Simulation summary

crystal	space group	system	expt.	functional	remark	result
Hf2SeS3	P-3m1	-	-	r²SCAN and r²SCAN+rVV10	-	total (electronic + ionic) dielectric constant 26.8
Cs2InTiBr6	C2/m	-	-	r²SCAN+U+rVV10	-	magnetic moment 0.00 μB per atom
β-PbO	Pbcm	-	band gap = 2.8 eV (massicot (β), approximate value)	DFT (LDA)	-	calculated E_gap 1.86 eV
Mg6SnAl	P4/mmm	biaxially strained by +1.5% in the (100) plane	-	r²SCAN+D3(BJ)	-	density of states N(E) averaged over approximately E_F ± 0.2 eV 0.397 states/eV per atom
Cr2VMoO6	R3	-	-	r²SCAN+U	-	basal-plane hole effective mass 6.7 m_e; m_h* along c 5.5 m_e
Si glass (2.262 g/cm3)	-	-	-	r²SCAN+rVV10	a learned potential made the glass	Cahill minimum lattice thermal conductivity at room temperature 1.0 W/m·K; high-T Cahill-Watson-Pohl minimum thermal conductivity 1.3 W/m·K; longitudinal sound velocity 7.86 km s⁻¹; shear-wave velocity V_S 4.64 km s⁻¹
NbNi2Se3	P21/m	-	-	r²SCAN+rVV10	-	σ_abs/V for a small spherical nanoparticle in water at λ = 400–700 nm 11 μm²/μm³; σ_abs/V for a small spherical nanoparticle in water at λ = 700–1350 nm 5.1 μm²/μm³
MoMn2B4(0 1 1) slab	Immm	terminated by a half-occupied layer of Mo over Mn	-	DFT-r2SCAN	-	surface energy γ 2.87 J/m^2